Simulation summary

barium copper phosphide (BaCuP) (Cmcm, orthorhombic)
functional: r2SCAN+rVV10
field gradient Vzz (Ba): 8.02 ×10²¹ V/m²
field gradient's asymmetry (Ba): 0.28
quadrupole coupling size (Ba): 45.8 MHz
highest NQR line (Ba): 23.2 MHz
field gradient Vzz (Cu): -9.74 ×10²¹ V/m²
field gradient's asymmetry (Cu): 0.32

praseodymium nickel boride (Pr3Ni13B2) (P6/mmm, hexagonal)
functional: r2SCAN
field gradient Vzz (B): -0.50 ×10²¹ V/m²
field gradient's asymmetry (B): 0.00
quadrupole coupling size (B): 0.486 MHz
highest NQR line (B): 0.243 MHz

intermetallic RhPtGaAl (P4mm, tetragonal)
functional: r2SCAN
field gradient Vzz (Rh): -1.44 ×10²¹ V/m²
field gradient's asymmetry (Rh): 0.00
field gradient Vzz (Ga): 0.33 ×10²¹ V/m²
field gradient's asymmetry (Ga): 0.00
quadrupole coupling size (Ga): 1.36 MHz
highest NQR line (Ga): 0.681 MHz

CrNi4Zn3 (P4/mmm)
functional: r2SCAN
field gradient Vzz (Cr): -0.92 ×10²¹ V/m²
field gradient's asymmetry (Cr): 0.00
quadrupole coupling size (Cr): 3.35 MHz
highest NQR line (Cr): 1.67 MHz

intermetallic La2Rh4PdSn3 (P-4m2, tetragonal)
functional: r2SCAN
field gradient Vzz (La): -5.38 ×10²¹ V/m²
field gradient's asymmetry (La): 0.99
quadrupole coupling size (La): 26.8 MHz
highest NQR line (La): 5.14 MHz
field gradient Vzz (Pd): -3.10 ×10²¹ V/m²
field gradient's asymmetry (Pd): 0.00

yttrium ruthenium oxide (Y6RuO12) (R-3, rhombohedral)
functional: r2SCAN
field gradient Vzz (Y): -13.9 ×10²¹ V/m²
field gradient's asymmetry (Y): 0.52
field gradient Vzz (Ru): -9.67 ×10²¹ V/m²
field gradient's asymmetry (Ru): 0.60
quadrupole coupling size (Ru): 108 MHz
highest NQR line (Ru): 30.4 MHz

CdNpTiO6 (P-31c)
functional: r2SCAN+U
field gradient Vzz (O): -3.72 ×10²¹ V/m²
field gradient's asymmetry (O): 0.45
quadrupole coupling size (O): 2.30 MHz
highest NQR line (O): 0.666 MHz

silver tin telluride (AgSn3Te4) (I4/mmm, tetragonal)
functional: r2SCAN+rVV10
field gradient Vzz (Ag): 1.10 ×10²¹ V/m²
field gradient's asymmetry (Ag): 0.00

K2TlC2O6 (C2/m, monoclinic)
functional: r2SCAN
field gradient Vzz (K): 1.12 ×10²¹ V/m²
field gradient's asymmetry (K): 0.63
quadrupole coupling size (K): 1.63 MHz
highest NQR line (K): 0.865 MHz
field gradient Vzz (Tl): 30.0 ×10²¹ V/m²
field gradient's asymmetry (Tl): 0.26

TlLa2InO6 (P21/c)
functional: r2SCAN
field gradient Vzz (Tl): 6.83 ×10²¹ V/m²
field gradient's asymmetry (Tl): 0.51
field gradient Vzz (La): -14.9 ×10²¹ V/m²
field gradient's asymmetry (La): 0.49
quadrupole coupling size (La): 74.0 MHz
highest NQR line (La): 15.5 MHz

barium aluminum nitride (Ba3Al2N4) (C2/c, monoclinic)
functional: r2SCAN
field gradient Vzz (Al): 1.15 ×10²¹ V/m²
field gradient's asymmetry (Al): 0.91
quadrupole coupling size (Al): 4.06 MHz
highest NQR line (Al): 1.09 MHz

LaYRh4Si4 (P4/mmm)
functional: r2SCAN
field gradient Vzz (La): -8.36 ×10²¹ V/m²
field gradient's asymmetry (La): 0.00
quadrupole coupling size (La): 41.6 MHz
highest NQR line (La): 8.92 MHz
field gradient Vzz (Y): -2.83 ×10²¹ V/m²
field gradient's asymmetry (Y): 0.00

intermetallic ZrGa2Al (P4/mmm, tetragonal)
functional: r2SCAN
field gradient Vzz (Ga): 6.92 ×10²¹ V/m²
field gradient's asymmetry (Ga): 0.41
quadrupole coupling size (Ga): 28.6 MHz
highest NQR line (Ga): 14.7 MHz
field gradient Vzz (Al): 2.37 ×10²¹ V/m²
field gradient's asymmetry (Al): 0.00

ZrTl2Cl5F (I4mm, tetragonal)
functional: r2SCAN+rVV10
field gradient Vzz (F): 0.58 ×10²¹ V/m²
field gradient's asymmetry (F): 0.00

intermetallic CoPt2Sn4 (R-3m, rhombohedral)
functional: r2SCAN
field gradient Vzz (Co): 3.05 ×10²¹ V/m²
field gradient's asymmetry (Co): 0.86
quadrupole coupling size (Co): 31.0 MHz
highest NQR line (Co): 6.11 MHz

Fr2La6N2Te7 (C2/m)
functional: r2SCAN+rVV10
field gradient Vzz (Fr): 12.1 ×10²¹ V/m²
field gradient's asymmetry (Fr): 0.85
field gradient Vzz (N): -1.64 ×10²¹ V/m²
field gradient's asymmetry (N): 0.69
quadrupole coupling size (N): 0.809 MHz
highest NQR line (N): 0.746 MHz

intermetallic La2Cu2In3 (C2/m, monoclinic)
functional: r2SCAN
field gradient Vzz (La): 9.06 ×10²¹ V/m²
field gradient's asymmetry (La): 0.06
quadrupole coupling size (La): 45.1 MHz
highest NQR line (La): 9.66 MHz
field gradient Vzz (Cu): 1.35 ×10²¹ V/m²
field gradient's asymmetry (Cu): 0.54

NbMoCo (Fddd)
functional: r2SCAN
field gradient Vzz (Nb): 7.05 ×10²¹ V/m²
field gradient's asymmetry (Nb): 0.71
quadrupole coupling size (Nb): 54.5 MHz
highest NQR line (Nb): 8.71 MHz
field gradient Vzz (Mo): -5.33 ×10²¹ V/m²
field gradient's asymmetry (Mo): 0.63

gold indium antimonide (Au5In2Sb2) (P-1, triclinic)
functional: r2SCAN
field gradient Vzz (In): -3.37 ×10²¹ V/m²
field gradient's asymmetry (In): 0.76
quadrupole coupling size (In): 62.9 MHz
highest NQR line (In): 9.97 MHz

intermetallic Rh2HfAl (P4/mmm, tetragonal)
functional: r2SCAN
field gradient Vzz (Rh): -2.30 ×10²¹ V/m²
field gradient's asymmetry (Rh): 0.00
field gradient Vzz (Hf): 2.40 ×10²¹ V/m²
field gradient's asymmetry (Hf): 0.00
quadrupole coupling size (Hf): 196 MHz
highest NQR line (Hf): 42.0 MHz

MnKPSe5 (C2/m, monoclinic)
functional: r2SCAN+rVV10
field gradient Vzz (K): -1.37 ×10²¹ V/m²
field gradient's asymmetry (K): 0.20
quadrupole coupling size (K): 1.99 MHz
highest NQR line (K): 1.00 MHz
field gradient Vzz (Mn): -1.62 ×10²¹ V/m²
field gradient's asymmetry (Mn): 0.63

intermetallic SrAu2Zn4 (P4_2/mnm, tetragonal)
functional: r2SCAN
field gradient Vzz (Sr): -2.51 ×10²¹ V/m²
field gradient's asymmetry (Sr): 0.53
quadrupole coupling size (Sr): 18.5 MHz
highest NQR line (Sr): 3.01 MHz
field gradient Vzz (Zn): 3.99 ×10²¹ V/m²
field gradient's asymmetry (Zn): 0.21

strontium calcium magnesium chloride (SrCaMgCl6) (P-31c, trigonal)
functional: r2SCAN+rVV10
field gradient Vzz (Cl): -5.01 ×10²¹ V/m²
field gradient's asymmetry (Cl): 0.78
quadrupole coupling size (Cl): 9.90 MHz
highest NQR line (Cl): 5.42 MHz

intermetallic La5Zn2Bi (I4/mcm, tetragonal)
functional: r2SCAN
field gradient Vzz (Zn): -3.46 ×10²¹ V/m²
quadrupole coupling size (Zn): 10.2 MHz
highest NQR line (Zn): 2.85 MHz
field gradient Vzz (Bi): -33.0 ×10²¹ V/m²
field gradient's asymmetry (Bi): 0.00